crystal; functional; remark; result
melt-quenched amorphous Ge19As17Se31S33; r2SCAN+rVV10; a learned potential made the glass; "constant-volume specific heat (harmonic approximation, 100 K) 0.240 J g⁻¹ K⁻¹; constant-volume specific heat (harmonic approximation, 150 K) 0.302 J g⁻¹ K⁻¹; constant-volume specific heat (harmonic approximation, 200 K) 0.337 J g⁻¹ K⁻¹; constant-volume specific heat (harmonic approximation, 250 K) 0.358 J g⁻¹ K⁻¹; constant-volume specific heat (harmonic approximation, 300 K) 0.371 J g⁻¹ K⁻¹; constant-volume specific heat (harmonic approximation, 400 K) 0.385 J g⁻¹ K⁻¹"
melt-quenched amorphous 69.8La2O3·18.9Al2O3·11.3ZrO2; r2SCAN+rVV10; a learned potential made the glass; "constant-volume specific heat (harmonic approximation, 500 K) 0.419 J g⁻¹ K⁻¹; constant-volume specific heat (harmonic approximation, 600 K) 0.429 J g⁻¹ K⁻¹"
amorphous B63Ca37 oxide; r2SCAN+rVV10; a learned potential made the glass; "constant-volume specific heat (harmonic approximation, 100 K) 0.332 J g⁻¹ K⁻¹; constant-volume specific heat (harmonic approximation, 150 K) 0.493 J g⁻¹ K⁻¹; constant-volume specific heat (harmonic approximation, 200 K) 0.620 J g⁻¹ K⁻¹; constant-volume specific heat (harmonic approximation, 250 K) 0.725 J g⁻¹ K⁻¹; constant-volume specific heat (harmonic approximation, 300 K) 0.812 J g⁻¹ K⁻¹; constant-volume specific heat (harmonic approximation, 400 K) 0.948 J g⁻¹ K⁻¹"
amorphous Si85Y9Al6 oxynitride with 37% N; r2SCAN+rVV10; a learned potential made the glass; "constant-volume specific heat (harmonic approximation, 500 K) 0.886 J g⁻¹ K⁻¹; constant-volume specific heat (harmonic approximation, 600 K) 0.945 J g⁻¹ K⁻¹"